DFT results

| compound | symmetry | case | functional | remark | result |
|---|---|---|---|---|---|
| Zr2Pt2GeC | R3m | - | DFT-PBEsol | - | lowest zone-center optical phonon frequency (negative if imaginary) 42.02 cm⁻¹ |
| β-vanadium pentoxide | - | electrons in the conduction band | HSE06 + SOC | - | thermopower S with 1e+18 carriers/cm³ at 900 K -719 uV/K; thermopower S with 1e+19 carriers/cm³ at 900 K -521 uV/K; thermopower S with 1e+20 carriers/cm³ at 900 K -324 uV/K; thermopower S with 1e+21 carriers/cm³ at 900 K -141 uV/K |
| a-Fe67Y20B13 | - | - | DFT (r2SCAN) | a learned potential made the glass | harmonic lattice specific heat CV at 100 K 0.240 J/g·K; harmonic lattice specific heat CV at 150 K 0.316 J/g·K; harmonic lattice specific heat CV at 200 K 0.358 J/g·K; harmonic lattice specific heat CV at 250 K 0.382 J/g·K; harmonic lattice specific heat CV at 300 K 0.398 J/g·K; harmonic lattice specific heat CV at 400 K 0.416 J/g·K |
| Sr2GeO4 (strontium orthogermanate) | #70 | Al on the Ge site (AlGe) | hybrid DFT (HSE06) | - | transition level ε(1+/0) measured from the VBM 0.79 eV; transition level ε(1+/0) measured down from the CBM 4.44 eV; transition level ε(0/1-) measured from the VBM 1.41 eV; transition level ε(0/1-) measured down from the CBM 3.83 eV |
| AlTe (aluminum monotelluride) | #166 | carriers: electrons | a model fitted to full electron-phonon transport (PBEsol, on bands fitted to HSE06's, with spin-orbit coupling) | - | peak n-type power factor (PF) 17 μW/(cm K²) |
| Bi15MoSb16Te48 | #8 | - | r²SCAN+rVV10 | the magnetic order is undecided | largest local moment 2.17 μ_B; spontaneous magnetization 0.01 T; energy change from FM to the most stable non-FM ordering -1 meV per magnetic atom |
| Sr2In2O5(100) (Ima2)/Al2O3(100) (C2/m) stack | - | - | r²SCAN+rVV10 | - | shortest nearest-neighbor distance across the interface 1.81 angstrom; interface dipole potential -0.510 eV |
| BaCuGe3 | Fmm2 | - | MACE-MPA-0 (machine-learned potential) | - | VRH shear modulus G 23.62 GPa; polycrystalline Young's modulus (Hill) 62.08 GPa; polycrystalline Poisson's ratio ν (Hill average) 0.314; isotropic aggregate VP 3.717 km s⁻¹; S-wave velocity of the polycrystalline material 1.935 km s⁻¹; Debye temperature derived from elastic moduli 229.9 K |
| ZnMn2F6 | #58 | - | r²SCAN+U | - | minimum zinc–fluorine bond distance d_min 2.00 angstrom; minimum manganese–fluorine bond distance d_min 2.08 angstrom |
| AcTeI | #59 | - | r²SCAN+rVV10 shifted to the HSE06 gap | - | refractive index along the a axis at 589 nm 2.43; refractive index nb at 589 nm 2.58; refractive index nc at 589 nm 2.35 |
| V2Mn3Ge2 | #160 | - | DFT (r2SCAN) | - | Drude plasma energy ħΩ_p 3.04 eV; rms band velocity at the Fermi level 2.98 ×10⁵ m/s; resistivity–mean free path product (ρλ) 17.0 ×10⁻¹⁶ Ω m²; current spin polarization 16 % |
| RaCl2·H2O | #62 | - | DFT (r2SCAN) | - | average Bader volume of Ra 29.6 Å3; average Bader volume of O 17.6 Å3; average Bader volume of H 2.6 Å3; average Bader volume of Cl 34.1 Å3 |